Calculated properties

compound, symmetry, case, experimental value, theory, remark, result
CaNi5Al7, "Imm2, no. 44", -, -, r2SCAN, "metallic, and in good metals electrons carry most of the heat", Pugh ratio (K/G) 1.62; longitudinal acoustic velocity 7.04 km s⁻¹; transverse wave speed cT 4.10 km s⁻¹; Debye-averaged speed of sound 4.54 km s⁻¹; Debye temperature 564 K; theoretical minimum κL 1.5 W m-1 K-1
γ-WO3, -, -, band gap = 2.7 eV (indirect), rVV10, it relaxed far from the starting structure, computed E_gap 1.7 eV
Mg2MoO5, "C2, no. 5", -, -, HSE06, -, E_f -2.4 eV per atom
W3TeO12, P1, -, -, r2SCAN, -, elastic stiffness constant C45 0.2 GPa; elastic stiffness constant C46 0.0 GPa; elastic stiffness constant C56 -14.5 GPa
HgZn3Se4, P-43m, -, -, r²SCAN+rVV10, -, average volume per atom 24 A^3/atom
TiRu4Si3, "Pmmm, no. 47", -, -, MACE-MPA-0 (machine-learned potential), -, compression modulus 288 GPa
Ca3Au3Sn2, "Cmcm, no. 63", -, -, r2SCAN, -, N_3d(EF) of Ca in states/(eV·Ca atom) 0.48; N_5d(EF) of Au in states/(eV·Au atom) 0.10; N_5s(EF) of Sn in states/(eV·Sn atom) 0.038; N_5p(EF) of Sn in states/(eV·Sn atom) 0.76
P63mc InN(10-10) on Fm-3m ThO2(111), -, -, -, r²SCAN+rVV10 with HSE06 band edges, -, barrier height for holes going from InN to ThO2 1.78 eV; barrier height for electrons going from ThO2 to InN -3.57 eV
Hg6S2Se3Te, P-4m2, "neutral Hg vacancy (site 2 of 3), 24-atom cell", -, TM, -, computed electronic gap between occupied and empty levels 0.000 eV
Cs2UO2(NO3)4, "P21/c, no. 14", -, -, HSE06, -, computed smallest direct gap 4.04 eV
LaMg9Rh2, "I41/amd, no. 141", -, -, r2SCAN, -, plasma energy ħω_p 2.72 eV; r.m.s. Fermi speed 3.54 ×10⁵ m/s; ρλ 25.2 ×10⁻¹⁶ Ω m²; plasma frequency along the direction where it is lowest 2.70 eV; maximum plasma frequency 2.77 eV; ρλ product along the best axis 24.9 ×10⁻¹⁶ Ω m²
NaLiMgZrSe4, "P2/m, no. 10", under uniaxial strain of -0.5% in the [100] direction, -, r2SCAN, -, electron band mass 0.49 mₑ
SrInSn, "P-6m2, no. 187", -, -, r2SCAN, -, closest In–Sn contact distance 2.79 Å; closest Sr–In contact distance 3.67 Å
Ba2Pd(AsO4)2, "C2/m, no. 12", "(001) face, terminated by O over O and Ba", -, r2SCAN, -, computed surface band gap 2.00 eV
CdMnPa2O8, "C2, no. 5", -, -, r2SCAN, -, average Cd Bader charge 1.38 e; average Mn Bader charge 1.97 e; average Pa Bader charge 3.01 e; average O Bader charge -1.17 e
Nb5V2, "I4/mmm, no. 139", (105) face, -, PBEsol, -, electron work function 4.5 eV